DFT results

Formula	Symmetry	Theory	Result	expt.
SnInMn4C2	P-6m2	r2SCAN	G-modulus 61.3 GPa; E 155 GPa; Poisson's ratio σ 0.27; density ρ 7.49 g cm⁻³; bulk modulus −V(∂P/∂V) 110 GPa; A^U 0.76	-
Sn3Sc7C2	Cmmm	r2SCAN	G-modulus 53.2 GPa; E 133 GPa; Poisson's ratio σ 0.25; density ρ 4.97 g cm⁻³; bulk modulus −V(∂P/∂V) 88.2 GPa	-
Cr2B	C2/m	r2SCAN	G-modulus 180 GPa; E 449 GPa; Poisson's ratio σ 0.25; density ρ 6.81 g cm⁻³; bulk modulus −V(∂P/∂V) 299 GPa; A^U 0.21	Cr2B (phase not stated): density = 6.5 g/cm³
Fe2PtO6	Pnnm	r²SCAN+U	G-modulus 67.0 GPa; E 169 GPa; Poisson's ratio σ 0.26; density ρ 6.89 g cm⁻³; bulk modulus −V(∂P/∂V) 107 GPa; A^U 0.90	-
HfSiPO2N3	P21/c	r2SCAN	G-modulus 99 GPa; E 252 GPa	-
Ca2GaSi	P21/m	r2SCAN	G-modulus 37.4 GPa; E 89.5 GPa; Poisson's ratio σ 0.20; density ρ 2.95 g cm⁻³; bulk modulus −V(∂P/∂V) 48.6 GPa; A^U 0.19	-
BiGa2SrAs	C2/m	r²SCAN+rVV10	G-modulus 32 GPa; E 79 GPa	-
SnY3	Pm-3m	PBEsol	G-modulus 30 GPa; E 76 GPa	-
In19Se18	P-3m1	r²SCAN+rVV10	G-modulus 7.2 GPa; E 18.7 GPa	-
ScGaS3	Cmc21	r²SCAN+rVV10	G-modulus 22 GPa; E 55 GPa	-
Al5Rh4Co	P4/mmm	r2SCAN	G-modulus 121 GPa; E 303 GPa; Poisson's ratio σ 0.26; density ρ 7.82 g cm⁻³; bulk modulus −V(∂P/∂V) 208 GPa; A^U 0.03	-
CaMoO6Se	P-1	r2SCAN	G-modulus 39.5 GPa; E 100 GPa; Poisson's ratio σ 0.27; density ρ 4.33 g cm⁻³; bulk modulus −V(∂P/∂V) 65.7 GPa; A^U 1.2	-